DFT results

Cr$_{2}$F$_{5}$ (chromium(II,III) fluoride) (space group C2/c, no. 15) by r2SCAN+U+rVV10 => bulk modulus 54 GPa
BaAg$_{6}$Sn$_{2}$ (space group P4/mmm, no. 123) by r2SCAN meta-GGA => bulk modulus 64 GPa
BaCaGe (space group Pnma, no. 62) by r2SCAN meta-GGA => bulk modulus 32 GPa
LaRh$_{2}$Al$_{2}$ (space group P4/nmm, no. 129) by r2SCAN meta-GGA => bulk modulus 119 GPa
CoAl$_{12}$ (space group Im-3, no. 204) by MACE-MPA-0 (machine-learned potential) => bulk modulus 81 GPa
VWO4 (space group Pc) by r2SCAN+U => bulk modulus 171 GPa
KSr2Ti2OsO9 (space group P-3m1) by r2SCAN+U => bulk modulus 188 GPa
Mg4GeS5 (space group I4) by DFT (PBEsol) => bulk modulus 76 GPa
CsInC$_{4}$ (space group P6/mmm, no. 191) by r2SCAN meta-GGA => bulk modulus 59 GPa
Hf$_{3}$VC$_{2}$As$_{2}$ (space group P3m1, no. 156) by r2SCAN meta-GGA => bulk modulus 168 GPa
MgAuIn (space group F-43m, no. 216) by HSE06 hybrid DFT => bulk modulus 69 GPa
CaYCu$_{4}$ (space group Immm, no. 71) by r2SCAN meta-GGA => bulk modulus 72 GPa